Computed values

BeHgTe2 in I-42d, Sm_Hg center / r2SCAN+rVV10 with HSE06 band edges (remark: further charges may be stable; 4f levels left out) / transition level above valence band (+1/-1): 1.23 eV / transition level below conduction band (+1/-1): 0.68 eV
Ca2Cu2Ga(110) slab in Immm / PBEsol / surface energy: 0.84 J/m2
6H-zinc sulfide, Cu_Zn center, site 2b at 1/3 2/3 0.83 / HSE06 / zero phonon line (electron capture at charge 0): 2.35 eV / relaxation energy (electron capture at charge 0): 0.28 eV / mean phonon energy (electron capture at charge 0): 35 meV / lower bound on the Huang Rhys factor (electron capture at charge 0): 7.9 / classical barrier to nonradiative capture (electron capture at charge 0): 3.90 eV / emission peak if radiative (electron capture at charge 0): 2.07 eV
LiSnSr in P-6m2 / r²SCAN / density: 4.131 g/cm³ / mean distance to the nearest neighbour: 3.117 Å / lattice constant a: 5.064 Å / lattice constant c: 3.860 Å / mean distance from the Li site to its 3 nearest neighbours: 2.924 Å
strontium aluminate (SrAl2O4) in C2 / r²SCAN (remark: signs depend on the cell's orientation) / piezoelectric stress coefficient (e34): -0.36 C/m² / piezoelectric stress coefficient (e36): 0.22 C/m²
Ag(111) [Fm-3m]/BaSi2O5(100) [Pnma] junction / r2SCAN+rVV10 / shortest distance across: 2.97 Å / interface dipole: 1.27 eV
Au9Ca3In2 in Immm / r²SCAN / unscreened plasma energy of free electrons: 4.72 eV / least unscreened plasma energy over polarisations: 4.34 eV / plasmonic quality −ε1/ε2 at 633 nm: 1.1 / sunlight absorbed by an opaque piece: 28 % / daylight through a 10 nm film: 33 % / width of hyperbolic range: 0.00 eV
RbCu2VS4 in Ama2, Cu vacancy, site 4a at 0 0 0.26, in the growth that favours it most / r2SCAN with HSE06 band edges / formation energy with Fermi level in mid gap: 0.24 eV
MgMn4S8 in R-3m / r²SCAN / states at the Fermi level per eV per atom of its element (Mn 3d): 0.10 / states at the Fermi level per eV per atom of its element (S 3p): 0.075
AgSbSr in P63/mmc / r2SCAN+rVV10 / nearest neighbours (Ag–Sb): 2.75 Å / nearest neighbours (Sr–Ag): 3.48 Å
Al3Mo4Ti in I4/mmm, on the lattice of TiCu4Al3 / r²SCAN (remark: without LO-TO splitting) / highest zone-center phonon frequency: 440 cm-1
Zr3MoPt2Si3 in Amm2 / HSEsol / calculated band gap: 0.00 eV